Simulation summary

BeKPuSe₃ in P2₁/m, monoclinic
functional: r2SCAN+rVV10
total magnetic moment per atom: 0.83 μ_B/atom

ordered TiTaSi₀.₂₅Ge₀.₇₅ in Amm2, orthorhombic, +1.2% biaxial strain parallel to (100)
functional: DFT (PBEsol)
longest center-to-vertex distance in the Ge coordination polyhedron: 2.778 angstrom
lattice strain Δd/d0 of the (100) planes: -0.483 %

Ca₁₆N₃₄Si₁₇ in F4̄3m, cubic, diffusion of interstitial calcium, path: the easiest
functional: r2SCAN on a learned potential's paths
migration barrier: 1.30 eV

Al₆Tc in Cmcm, orthorhombic
functional: r2SCAN meta-GGA
C11: 261 GPa
C12: 50.3 GPa
C13: 62.2 GPa
C22: 225 GPa
C23: 76.1 GPa
C33: 193 GPa

Rh(001) on ZrO2(001) (baddeleyite structure)
functional: r2SCAN+rVV10
remark: this method failed a lab check: a work of adhesion's change between two substrates
interfacial cleavage energy: 1.78 J/m2
work of adhesion (lesser of the work of separation and twice the metal surface energy): 1.78 J/m2
wetting angle: 115 deg

CoGeSr in Pnma, orthorhombic
functional: r2SCAN meta-GGA
energy above the ground-state hull: 173 meV atom⁻¹
cohesive energy of the solid: 3.77 eV atom⁻¹
crystal density: 5.03 g/cm3

Ce₃KS₆ in P2₁/m, monoclinic
functional: r2SCAN+rVV10
density of states at the Fermi energy: 1.04 per eV per atom

PdRh₅ in P4/mmm, tetragonal
functional: r2SCAN meta-GGA
density of states at the Fermi energy: 1.49 per eV per atom

C₁₃H₁₀N₄ in Cc, monoclinic
functional: r2SCAN+rVV10
energy above the ground-state hull: 296 meV atom⁻¹
cohesive energy of the solid: 5.17 eV atom⁻¹
crystal density: 1.38 g/cm3

SrCuZrS3 in Cmcm
functional: HSE06 hybrid DFT
calculated energy gap: 0.00 eV

Y2NpS3 in I4/mmm
functional: r2SCAN meta-GGA
maximum local moment m_max: 3.59 μB
magnetization: 0.00 T
spin polarization ratio at the Fermi energy (absolute value): 0.00 %
energy gain of the FM state over the most stable alternative spin configuration: -97 meV per magnetic atom

SrIrIn3 in Imma
functional: r2SCAN meta-GGA
reflectance (λ = 450 nm): 49 %
reflectance (λ = 550 nm): 47 %
reflectance (λ = 633 nm): 52 %
reflectance (λ = 650 nm): 52 %

ordered Mg₀.₇₅Zn₀.₂₅V₂O₄ in C2, monoclinic
functional: r2SCAN+U
C44: 91.5 GPa
C55: 76.7 GPa
C66: 91.9 GPa
C15: -2.1 GPa
C25: 0.0 GPa
C35: 2.0 GPa

BeS₂Se₂Zn₃ in R3m, rhombohedral
functional: DFT (PBEsol)
average electron effective mass: 0.17 m_0

V(100) (Im3̄m) on CoPt(001) (P4/mmm)
functional: r2SCAN+rVV10
work of separation (WoS): 4.71 J/m2
shortest nearest-neighbor distance across the interface: 2.46 angstrom
Φ(V) − Φ(CoPt): -1.40 eV

O₈V₃Zn₂ in C2/m, monoclinic
functional: r2SCAN+U
cell volume per atom: 10.6 Å³/atom

amorphous Si2N2O, Cu on Si's site
functional: HSE06 hybrid DFT
remark: this method missed its lab check in oxides; a learned potential made the glass
σ[ε_vert(-1→-2) − E_VBM] over sites: 0.48 eV
σ[ε_vert(-2→-1) − E_VBM] over sites: 0.50 eV

HfSi₂(021) (Cmcm) on Cu₃Au(110) (Pm3̄m), lattice match 2
functional: r2SCAN+rVV10
work of separation (WoS): 2.75 J/m2
shortest nearest-neighbor distance across the interface: 2.16 angstrom
Φ(HfSi₂) − Φ(Cu₃Au): 0.389 eV

Cu₂₁S₄₀Se₄W₁₁ in C2, monoclinic, neutral copper-site vacancy
functional: r2SCAN meta-GGA
change in total cell magnetization due to one vacancy: 0.00 μB

GaMg₂N₄P in Pmn2₁, orthorhombic, (110) facet, outermost layer Ga, subsurface N
functional: r2SCAN meta-GGA
bulk CBM minus lowest unoccupied surface-state energy: 0.47 eV
tensile surface stress τ averaged over in-plane directions: 0.2 N/m

Nd₂O₃(0001) (P3̄m1)/CaZn₂P₂(0001) (P3̄m1) heterointerface
functional: r2SCAN+rVV10 with HSE06 band edges
remark: 4f levels left out
hole barrier from Nd₂O₃ into CaZn₂P₂: -2.81 eV
electron barrier from CaZn₂P₂ into Nd₂O₃: 0.971 eV

KLiZnTe2 in I-4m2
functional: PET-OMAD-S (machine-learned potential)
remark: without LO-TO splitting
maximum zone-center phonon frequency (no LO-TO splitting): 341 cm^-1

C₂PaY in R3̄m, rhombohedral, (101̄4) facet
functional: r2SCAN meta-GGA
γ_surf: 1.09 J/m2

HgZnTe2 in I-42d, (110) surface, 8.9 Å film
functional: HSE12s
calculated direct band gap: 1.919 eV